Sn3Bi2Sb6 (R-3m)
functional: r²SCAN+rVV10
colour parameter L*: 93
a* value: -1
b* value: 0.00
chroma (C*ab): 1

rhombohedral Ca2Rh3Ga (R-3m)
functional: r2SCAN
colour parameter L*: 84
a* value: -3
b* value: 5
chroma (C*ab): 6

orthorhombic ScZn2Ge2 (Cmcm)
functional: r2SCAN
colour parameter L*: 83
a* value: -1
b* value: 0.00
chroma (C*ab): 1

trigonal Y2ZrRh3 (P-3m1)
functional: r2SCAN
colour parameter L*: 72
a* value: 3
b* value: 8
chroma (C*ab): 9

Ti3Ru2Pd (P4/mmm)
functional: r2SCAN
colour parameter L*: 77
a* value: 0.00
b* value: -1
chroma (C*ab): 1

tetragonal Ti6Al2N (I4/mmm)
functional: r2SCAN
colour parameter L*: 75
a* value: 0.00
b* value: -8
chroma (C*ab): 8

Ca2MgZn2 (Immm)
functional: r2SCAN
colour parameter L*: 90
a* value: -3
b* value: 10
chroma (C*ab): 10

hexagonal Y3Ru3Ge2Si (P-62m)
functional: r2SCAN
colour parameter L*: 75
a* value: 3
b* value: 7
chroma (C*ab): 7

hexagonal EuAg2Zn3 (P6/mmm)
functional: r2SCAN
colour parameter L*: 85
a* value: 0.00
b* value: 7
chroma (C*ab): 7

tetragonal Hf2CuAl (P4/mmm)
functional: r2SCAN
colour parameter L*: 80
a* value: 3
b* value: 5
chroma (C*ab): 6

tetragonal Ca2Pt3AgGa4 (P-4m2)
functional: r2SCAN
colour parameter L*: 85
a* value: 1
b* value: 6
chroma (C*ab): 6

YPt2ZnGa (I-4m2)
functional: r2SCAN
colour parameter L*: 79
a* value: 11
b* value: 16
chroma (C*ab): 19